According to r²SCAN+rVV10, MoTlSe₂ [P6₃/mmc, no. 194] has a ρ of 8.51 g/cm^3, a decomposition energy (negative if stable) of 79 meV/atom, a cohesive energy (E_coh) of 3.96 eV atom⁻¹ and a density of states at the Fermi energy of 0.45 per eV per atom.
At the r²SCAN+U level, MnPaNpO6 [P21/c] shows a ⟨q_Bader⟩(Mn) of 1.55 e, a ⟨q_Bader⟩(Pa) of 2.99 e, a ⟨q_Bader⟩(Np) of 2.74 e and a ⟨q_Bader⟩(O) of -1.21 e.
At the HSE06 + SOC level, InSnSe3 [P-1] shows an intrinsic Seebeck coefficient along the direction of highest electrical conductivity at 300 K of 1 μV K⁻¹, an intrinsic Seebeck coefficient along the direction of highest electrical conductivity at 600 K of 1 μV K⁻¹, an intrinsic Seebeck coefficient along the direction of highest electrical conductivity at 900 K of -1 μV K⁻¹, a 300 K undoped thermopower along the axis of second-highest σ of 5 μV K⁻¹, a 600 K undoped thermopower along the axis of second-highest σ of 8 μV K⁻¹ and a 900 K undoped thermopower along the axis of second-highest σ of 13 μV K⁻¹.
According to r²SCAN, La2Cu5Al5 [Pmmm] has a single-crystal elastic constant C44 of 51.3 GPa, a single-crystal elastic constant C55 of 78.3 GPa and a single-crystal elastic constant C66 of 73.0 GPa.
According to r²SCAN, Sr2PdAg3 [Pmm2] has a worst-axis resistivity scaling figure of merit ρ0 × λ of 27.2 ×10⁻¹⁶ Ω m².
According to r²SCAN+rVV10, BiInBa [Pnma, no. 62] has a ρ of 7.10 g/cm^3, a cohesive energy (E_coh) of 3.19 eV atom⁻¹ and a density of states at the Fermi energy of 0.22 per eV per atom.
At the HSE level, PuCeTl₂S₄ [P2/m, no. 10] shows a theoretical minimum direct band gap of 2.63 eV.
According to r²SCAN+U+rVV10, Mn₅CuCl₁₂ [C2/m, no. 12] has an opposite-spin valence band edge below the VBM of 0.53 eV and an opposite-spin conduction band edge above the CBM of 3.08 eV.
At the r²SCAN level, cubic aluminium fluoride shows a formation energy per atom of -3.9 eV atom⁻¹. When AlF3 (R-3c) is measured, the formation enthalpy is -1505 kJ/mol (298 K).
According to r²SCAN, InAu₂Ca₃ [P4/mmm, no. 123] has a DOS at the Fermi level (SOC included) of 0.56 per eV per atom.
At the HSE level, AgLuSrS₃ [Cmcm, no. 63] shows a theoretical energy gap of 2.7 eV.
According to r²SCAN+U, MoCs₃F₈ [I4̄2m, no. 121] has an energy above the convex hull of 10 meV/atom and a ρ of 4.68 g/cm^3.